Calculated properties

Crystal, Symmetry, Case, Method, Remark, Energy of substitution [eV]
ordered In0.5Ga0.5S0.5Se0.5, #12, "substitutional arsenic impurity at the sulfur site, site fraction 1/6", PET-OMat-S+D3(BJ) (machine-learned potential), -, 1.6
CaAg2Zn2, #139, "substitutional gold impurity at the silver site, site fraction 1/10", PBEsol, -, -0.6
Cr3Si, #223, "substitutional antimony impurity at the silicon site, site fraction 1/8", SCAN, doubtful: it includes the strain energy of another functional's geometry, 2.4
Sc2Pd5Al, #55, "substitutional cadmium impurity at the palladium site (next to 2 Al, 7 Pd and 4 Sc), site fraction 1/20", r2SCAN, -, 2.0